{"compound": "GdWO4Cl", "space_group": "C2/m", "method": "r²SCAN", "Weiss temperature [K]": -0.42}
{"compound": "Ba4CaMn2MoO12", "space_group": "R3m", "method": "r2SCAN+U", "Weiss temperature [K]": -63}